{"compound": "KNaLaNbO5", "space_group": "#129", "system": "point defect Ba_K", "method": "r2SCAN with HSE06 band edges", "remark": "further charges may be stable", "donor level (1+/0) above Ev [eV]": 4.10}